| crystal | space group | method | N(E_F) [per eV per atom] |
|---|---|---|---|
| monoclinic CrMnAl24 | C2/m, monoclinic | r2SCAN | 0.25 |
| tetragonal Ti2V2Ni | I4/mmm, tetragonal | r2SCAN | 1.06 |
| monoclinic BaAg3Sb2 | C2/m, monoclinic | r2SCAN+rVV10 | 0.22 |
| rhombohedral BaRh6Ga12 | R-3m, rhombohedral | r2SCAN | 0.26 |